With a learned potential, harmonic, on a structure that the potential relaxed and DFT didn't, we obtain for KPb2SbTe4 [C2/m] an upper-to-lower edge frequency ratio of the lowest phonon band gap (machine-learning potential, 1 if no gap) of 1, a MLIP zero-point energy E_ZPE of 15.1 meV atom⁻¹ and a vibrational entropy at 298 K by a learned potential of 412.8 J/(mol K).
With PET-MAD, harmonic (on a structure that the potential relaxed and DFT didn't), we obtain for ordered Cs0.2Rb0.8Br [C2/m, no. 12] an upper-to-lower edge frequency ratio of the lowest phonon band gap (machine-learning potential, 1 if no gap) of 1, a MLIP zero-point energy E_ZPE of 12.3 meV atom⁻¹, a vibrational entropy at 298 K by a learned potential of 111.6 J/(mol K) and a harmonic heat capacity at 298 K by a learned potential of 49.4 J/(mol K).
Calculations on CsRbThBr6 [I-4] with PET-MAD, harmonic (on a structure that the potential relaxed and DFT didn't) yield an upper-to-lower edge frequency ratio of the lowest phonon band gap (machine-learning potential, 1 if no gap) of 1.8, a MLIP zero-point energy E_ZPE of 14.2 meV atom⁻¹, a vibrational entropy at 298 K by a learned potential of 503.1 J/(mol K) and a harmonic heat capacity at 298 K by a learned potential of 220.5 J/(mol K).
With PET-OMAD, harmonic (on a structure that the potential relaxed and DFT didn't), we obtain for IrZn [C2/m, no. 12] (element: Zn) an upper-to-lower edge frequency ratio of the lowest phonon band gap (machine-learning potential, 1 if no gap) of 1, a MLIP zero-point energy E_ZPE of 28.0 meV atom⁻¹, a vibrational entropy at 298 K by a learned potential of 70.6 J/(mol K), a harmonic heat capacity at 298 K by a learned potential of 47.6 J/(mol K), an average vibrational frequency of Zn from a machine-learning potential of 172 cm⁻¹ and a MLIP-predicted per-axis RMS thermal displacement of Zn atoms at 298 K of 0.076 Å.
With a learned potential, harmonic, on a structure that the potential relaxed and DFT didn't, we obtain for Pd6SiSb2 [P-62m, no. 189] an upper-to-lower edge frequency ratio of the lowest phonon band gap (machine-learning potential, 1 if no gap) of 1.25, a MLIP zero-point energy E_ZPE of 27.7 meV atom⁻¹ and a vibrational entropy at 298 K by a learned potential of 333.0 J/(mol K).
With PET-OMAD, harmonic (on a structure that the potential relaxed and DFT didn't), we obtain for RhCuH2 [P4/mmm, no. 123] (element: H) an upper-to-lower edge frequency ratio of the lowest phonon band gap (machine-learning potential, 1 if no gap) of 1.32, a MLIP zero-point energy E_ZPE of 79.1 meV atom⁻¹, a vibrational entropy at 298 K by a learned potential of 80.0 J/(mol K), a harmonic heat capacity at 298 K by a learned potential of 70.0 J/(mol K), an average vibrational frequency of H from a machine-learning potential of 693 cm⁻¹ and a MLIP-predicted per-axis RMS thermal displacement of H atoms at 298 K of 0.187 Å.
Calculations on AcCdInO4 [Pnma, no. 62] with PET-MAD, harmonic, on a structure that the potential relaxed and DFT didn't yield an upper-to-lower edge frequency ratio of the lowest phonon band gap (machine-learning potential, 1 if no gap) of 1.04, a MLIP zero-point energy E_ZPE of 46.9 meV atom⁻¹ and a vibrational entropy at 298 K by a learned potential of 189.0 J/(mol K).
With PET-MAD, harmonic (on a structure that the potential relaxed and DFT didn't), we obtain for CsSrBi [P4/nmm, no. 129] (element: Cs) an upper-to-lower edge frequency ratio of the lowest phonon band gap (machine-learning potential, 1 if no gap) of 1, a MLIP zero-point energy E_ZPE of 12.9 meV atom⁻¹, a vibrational entropy at 298 K by a learned potential of 166.5 J/(mol K), a harmonic heat capacity at 298 K by a learned potential of 74.1 J/(mol K), an average vibrational frequency of Cs from a machine-learning potential of 45 cm⁻¹ and a MLIP-predicted per-axis RMS thermal displacement of Cs atoms at 298 K of 0.187 Å.
With PET-MAD, harmonic (on a structure that the potential relaxed and DFT didn't), we obtain for LiPbBr3 [R3c, no. 161] an upper-to-lower edge frequency ratio of the lowest phonon band gap (machine-learning potential, 1 if no gap) of 1.12, a MLIP zero-point energy E_ZPE of 18.9 meV atom⁻¹, a vibrational entropy at 298 K by a learned potential of 238.0 J/(mol K) and a harmonic heat capacity at 298 K by a learned potential of 121.5 J/(mol K).
With PET-MAD, harmonic (on a structure that the potential relaxed and DFT didn't), we obtain for CaCO3 [P6322] an upper-to-lower edge frequency ratio of the lowest phonon band gap (machine-learning potential, 1 if no gap) of 1.75, a MLIP zero-point energy E_ZPE of 100.1 meV atom⁻¹, a vibrational entropy at 298 K by a learned potential of 88.5 J/(mol K) and a harmonic heat capacity at 298 K by a learned potential of 79.5 J/(mol K). Experiment gives CaCO3 (R-3c) a heat capacity of 81.88 J/(mol K) (298 K). Experiment gives CaCO3 (calcite, R-3c) a standard entropy of 92.9 J/(mol K).
With a learned potential, harmonic, on a structure that the potential relaxed and DFT didn't, we obtain for Na2HgSnS4 [I-42m, no. 121] an upper-to-lower edge frequency ratio of the lowest phonon band gap (machine-learning potential, 1 if no gap) of 1.15, a MLIP zero-point energy E_ZPE of 34.6 meV atom⁻¹ and a vibrational entropy at 298 K by a learned potential of 280.0 J/(mol K).
Calculations on NaAlF4 [I41/a, no. 88] with a learned potential, harmonic, on a structure that the potential relaxed and DFT didn't yield an upper-to-lower edge frequency ratio of the lowest phonon band gap (machine-learning potential, 1 if no gap) of 1.19, a MLIP zero-point energy E_ZPE of 62.5 meV atom⁻¹ and a vibrational entropy at 298 K by a learned potential of 121.2 J/(mol K).
With a learned potential, harmonic, on a structure that the potential relaxed and DFT didn't, we obtain for CsNb2O5H [I41md] an upper-to-lower edge frequency ratio of the lowest phonon band gap (machine-learning potential, 1 if no gap) of 1.11, a MLIP zero-point energy E_ZPE of 77.2 meV atom⁻¹ and a vibrational entropy at 298 K by a learned potential of 202.5 J/(mol K).
Calculations on Na3RhSi [P4/nmm, no. 129] with a learned potential, harmonic, on a structure that the potential relaxed and DFT didn't yield an upper-to-lower edge frequency ratio of the lowest phonon band gap (machine-learning potential, 1 if no gap) of 1.48, a MLIP zero-point energy E_ZPE of 30.9 meV atom⁻¹ and a vibrational entropy at 298 K by a learned potential of 177.0 J/(mol K).
With PET-OMat, harmonic (on a structure that the potential relaxed and DFT didn't), we obtain for NaTiH4 [P-6, no. 174] an upper-to-lower edge frequency ratio of the lowest phonon band gap (machine-learning potential, 1 if no gap) of 2.11, a MLIP zero-point energy E_ZPE of 135.0 meV atom⁻¹, a vibrational entropy at 298 K by a learned potential of 63.0 J/(mol K) and a harmonic heat capacity at 298 K by a learned potential of 67.2 J/(mol K).
Calculations on SrPtSb [I41md] with a learned potential, harmonic, on a structure that the potential relaxed and DFT didn't yield an upper-to-lower edge frequency ratio of the lowest phonon band gap (machine-learning potential, 1 if no gap) of 1.39, a MLIP zero-point energy E_ZPE of 20.5 meV atom⁻¹ and a vibrational entropy at 298 K by a learned potential of 132.0 J/(mol K).